DFT results

Task: estimate the r²SCAN+rVV10 result for SmOBr (space group P4/nmm).
Answer: rms thermal displacement of Sm atoms parallel to c at 298 K 0.110 Å, Sm RMS displacement ⊥ c at 298 K 0.070 Å, rms thermal displacement of O atoms parallel to c at 298 K 0.118 Å, O RMS displacement ⊥ c at 298 K 0.072 Å, rms thermal displacement of Br atoms parallel to c at 298 K 0.114 Å and Br RMS displacement ⊥ c at 298 K 0.110 Å

Q: What does DFT (r2SCAN) give for Ag3TaS4 (space group Pmn21)?
A: The u_rms(S) along a at 298 K is 0.169 Å, the root mean square displacement (RMSD) of S along the crystallographic b axis at 298 K is 0.167 Å and the rms thermal displacement of S atoms parallel to c at 298 K is 0.157 Å.

Q: What does DFT (r2SCAN) give for CuY3SiS7 (space group P6_3)?
A: The rms thermal displacement of S atoms parallel to c at 298 K is 0.089 Å and the S RMS displacement ⊥ c at 298 K is 0.084 Å.

Task: estimate the DFT (r2SCAN) result for CaGeO3 perovskite (space group Pnma).
Answer: u_rms(Ca) along a at 298 K 0.077 Å, root mean square displacement (RMSD) of Ca along the crystallographic b axis at 298 K 0.074 Å, rms thermal displacement of Ca atoms parallel to c at 298 K 0.074 Å, u_rms(Ge) along a at 298 K 0.051 Å, root mean square displacement (RMSD) of Ge along the crystallographic b axis at 298 K 0.051 Å and rms thermal displacement of Ge atoms parallel to c at 298 K 0.052 Å